Simulation summary

crystal; symmetry; theory; result
RuNiAg5Al; Pmm2; PBEsol; "unit-cell volume (Z = 1) 121.3 Å³; volume per atom 15.17 Å³"
Ni3GeV4O16; C2/m; r2SCAN+U; "unit-cell volume 542.4 Å³; number of formula units Z 2"